non-crystalline silicon-carbon-nitrogen-hydrogen (48 at.% Si, 18 at.% C, 6 at.% N and 28 at.% H, 1.951 g/cc) | r²SCAN+rVV10 (remark: a learned potential made the glass; the alloy has partly unmixed) | Cahill-Pohl minimum thermal conductivity at 300 K: 1.2 W/(m K) | Cahill-Pohl minimum thermal conductivity at high temperature: 1.4 W/(m K) | longitudinal speed of sound: 6.68 km/s | transverse speed of sound: 4.03 km/s
Al4As2NP (P-42m, no. 111) | hybrid DFT (HSE06) | volume: 18.4 Å³/atom
Sc5ZrZn4 (P4/mmm) | DFT (r2SCAN) | colour CIELAB (L*): 75 | colour CIELAB (a*): 1 | colour CIELAB (b*): 1 | colour CIELAB (C*): 1
Ba2FeNZn (P4/mmm, no. 123) | DFT (r2SCAN) (remark: not the ground state; doubtful) | volume: 23.7 Å³/atom
BrCl3I2Pb3 (R3, no. 146) | rVV10 | mean electron mass: 0.39 m_e
AsPRu (Pmn21, no. 31) | r²SCAN + spin-orbit coupling (remark: The undoped crystal's own electrons and holes change the coefficient by 10 μV/K or more up to 10¹⁸ per cm³ at 600 K and up to 10¹⁹ at 900 K, and the second set's often at heavier doping and lower temperature too. Those values hang on the gap, and on giving electrons and holes the same relaxation time. r2SCAN usually makes a gap too narrow. HSE06 gives these bands a gap of 0.98 eV) | undoped Seebeck coefficient (a, 300 K): 365 μV/K | undoped Seebeck coefficient (a, 600 K): 88 μV/K | undoped Seebeck coefficient (a, 900 K): -27 μV/K | undoped Seebeck coefficient (b, 300 K): -2 μV/K | undoped Seebeck coefficient (b, 600 K): -41 μV/K | undoped Seebeck coefficient (b, 900 K): -83 μV/K
Fe3Ni (P4/mmm) | DFT (r2SCAN) | interband ε2 (3 eV): 14 | interband ε2 (5 eV): 5.9
monoclinic gallium(III) oxide, complex formed by Al on the Ga site and Hf on the Ga site (Al_Ga–Hf_Ga) | PBE0 | binding energy (positive if they attract) (Al_Ga(0) + Hf_Ga(+1) → Al_Ga–Hf_Ga(+1)): 0.03 eV
AsF5ORb2 (I4mm, no. 107) | DFT (r2SCAN) | volume: 17.4 Å³/atom
InO6Y3 (Cmc21, no. 36), p-type transport | HSE06 + spin-orbit coupling | Seebeck coefficient at 600 K (doping 1e+18 per cm³): 781 μV/K | Seebeck coefficient at 600 K (doping 1e+19 per cm³): 583 μV/K | Seebeck coefficient at 600 K (doping 1e+20 per cm³): 384 μV/K | Seebeck coefficient at 600 K (doping 1e+21 per cm³): 190 μV/K
La7O21OsTi4 (P-3c1, no. 165) | r²SCAN+U | largest atomic moment: 1.32 μB | magnetisation: 0.00 T | lead of parallel spins over the best other order: -19 meV per magnetic atom
Be5Hf (P6/mmm, no. 191) | DFT (r2SCAN) | field gradient Vzz (Hf): 4.45 ×10²¹ V/m² | field gradient's asymmetry (Hf): 0.00 | quadrupole coupling size (Hf): 363 MHz | highest NQR line (Hf): 77.8 MHz
Co2CrCuO4 (C2/m, no. 12), (001)-plane biaxial strain: +2.4% | DFT (r2SCAN) (remark: doubtful: the run may have ended in a false, metastable or unconverged electronic or spin state) | density of states within about 0.2 eV of the Fermi level: 0.667 states/eV per atom | spin polarisation near the Fermi level: -1.32 % | largest spin moment on one atom: 3.654 μB
IrSc2Y (Pnma, no. 62) | DFT (r2SCAN) | field gradient Vzz (Y): 6.09 ×10²¹ V/m² | field gradient's asymmetry (Y): 0.92 | field gradient Vzz (Sc): 3.35 ×10²¹ V/m² | field gradient's asymmetry (Sc): 0.88 | quadrupole coupling size (Sc): 17.8 MHz | highest NQR line (Sc): 3.50 MHz
Sr2LaGaO5 (Fmmm), holes | r²SCAN + spin-orbit coupling | Seebeck coefficient at 900 K (doping 1e+18 per cm³): 768 μV/K | Seebeck coefficient at 900 K (doping 1e+19 per cm³): 570 μV/K | Seebeck coefficient at 900 K (doping 1e+20 per cm³): 373 μV/K | Seebeck coefficient at 900 K (doping 1e+21 per cm³): 188 μV/K
B2Ni5Pd (Immm, no. 71) | DFT (r2SCAN) | elastic constant (C11): 239 GPa | elastic constant (C12): 182 GPa | elastic constant (C13): 196 GPa | elastic constant (C22): 368 GPa | elastic constant (C23): 162 GPa | elastic constant (C33): 293 GPa
Ag5Ga4Sr2 (Fmmm, no. 69) | DFT (r2SCAN) | electrons per atom (filled shells, Ag 4d): 9.8 | band centre from the Fermi level (filled shells, Ag 4d): -5.23 eV | electrons per atom (filled shells, Ga 4s): 1.4 | band centre from the Fermi level (filled shells, Ga 4s): -6.37 eV | electrons per atom (filled shells, Ga 4p): 2.6 | band centre from the Fermi level (filled shells, Ga 4p): -2.62 eV
Ge2LaPd2Sc (P-3m1, no. 164) | DFT (r2SCAN) | resistivity times mean free path along worst axis: 19.2 ×10⁻¹⁶ Ω m²
non-crystalline Se0.52Sb0.48 | r²SCAN+rVV10 (remark: a learned potential made the glass) | harmonic heat capacity (100 K): 0.196 J/(g K) | harmonic heat capacity (150 K): 0.222 J/(g K) | harmonic heat capacity (200 K): 0.234 J/(g K) | harmonic heat capacity (250 K): 0.239 J/(g K) | harmonic heat capacity (300 K): 0.243 J/(g K) | harmonic heat capacity (400 K): 0.246 J/(g K)
P-6m2 WN(10-10)/Pmc21 AlInN2(010) [wurtzite (10-10)] interface | r²SCAN+rVV10 (remark: this method failed a lab check: work of separation) | work of separation: 1.87 J/m²
nickel niobate (P1, no. 1) | r²SCAN+U | effective density of valence states at 300 K: 1.9e+20 per cm³ | distance to the next valence band of its spin: 0.39 eV | distance to the valence top of the other spin: 0.23 eV
GaS on PbFI | r²SCAN+rVV10 with HSE06 band edges (remark: this method failed a lab check: barrier for holes) | hole barrier from the lower sheet into the upper: -0.111 eV
Cs2AsCl5 (I4mm), on the lattice of Fr2AsCl5 | DFT (r2SCAN) | lowest optical phonon at the zone centre (negative if imaginary): 36.34 cm⁻¹ | mean electronic relative permittivity: 2.671 | long-wavelength refractive index (mean over directions): 1.634 | birefringence (extraordinary less ordinary index): -0.129
Li5NbO5 (C2/m) | DFT (r2SCAN) | energy of formation: -2.43 eV/atom